r2SCAN meta-GGA predicts that intermetallic Mg<sub>6</sub>Pd<sub>2</sub>Au (P-3m1) has a bare plasma frequency ω<sub>pl</sub> of 6.70 eV, a r.m.s. Fermi speed of 9.82 ×10⁵ m/s, a figure of merit ρ<sub>0λ</sub> of 11.1 ×10⁻¹⁶ Ω m², a minimum plasma energy ħω_p of 6.02 eV, a maximum plasma frequency of 7.02 eV and a resistivity–mean free path product along the best axis of 10.3 ×10⁻¹⁶ Ω m².

r²SCAN+U shifted to the HSE06 gap predicts that CaFeF5 (C2/c) has a long-wavelength limit of the optical refractive index n<sub>∞</sub> of 1.47, an ε<sub>inf</sub> of 2.17, an index of refraction at 589 nm of 1.49, a Δn (long-wavelength limit) of 0.038, a birefringence at a wavelength of 589 nm of 0.042 and an Abbe number V<sub>d</sub> of 47.